Computed values

PET-OMAD-S (machine-learned potential) predicts that rock-salt RbBr (Fm-3m) has a cell volume V (8 atoms) of 320.7 Å³.
r2SCAN meta-GGA gives Ge2Sb2Se5 (Cm) a cell volume V of 480.2 Å³, a number of atoms in the cell of 18 and a volume per atom of 26.68 Å³.
DFT (PBE) gives KSnP (potassium tin phosphide) (P6<sub>3</sub>mc) a cell volume V (6 atoms) of 183.8 Å³.
HSE06+D3 gives intermetallic YFe<sub>3</sub> (R-3m) a cell volume V (hexagonal axes) of 579.2 Å³ and a number of atoms in the cell of 36.
DFT-LDA gives KBaH3 (Pm-3m) a cell volume V (Z = 1) of 95.00 Å³.
OFR2 predicts that HfWSi (hafnium tungsten silicide) (Ima2) has a cell volume V (Z = 4) of 192.2 Å³.
PET-MAD-S 1.6+D3(BJ) (machine-learned potential) gives C2HgN2Te2 (P21/c) (remark: doubtful: it relaxed to a cell whose proportions differ from the given one's by over 8%) a cell volume V (14 atoms) of 349.6 Å³.
DFT (PBEsol) gives WMoO<sub>6</sub> (tungsten molybdenum oxide) (Pmma) a cell volume V of 223.1 Å³, a number of formula units Z of 2 and a volume per atom of 13.94 Å³.